Computed values

SnS2 (R-3m), sheet, 2 layers by HSE06+D3 -> cleaving energy 0.2 J/m2
Na3Tb3ZrS8 (R-3m) by r2SCAN shifted to the HSE06 gap (remark: 4f levels left out) -> theoretical absorption threshold measured from the band-gap energy 0.22 eV, optical absorption edge at 10 μm⁻¹ (direct transitions only) 3.54 eV, direct absorption coefficient at 589 nm 0.00 per μm, maximum theoretical PV efficiency for a 0.5-micrometer-thick absorber (direct absorption only) 5.0 %
ScAl3N4 (Cm), electrons by r2SCAN+SOC -> maximum PF/τ at room temperature 16 ×10¹⁰ W/(m K² s), maximum PF/τ at 600 K 41 ×10¹⁰ W/(m K² s), maximum PF/τ at 900 K 58 ×10¹⁰ W/(m K² s)
Pd2Au2MoTe5 (C2/m) by r2SCAN+rVV10 -> cell volume per atom 23 Å3/atom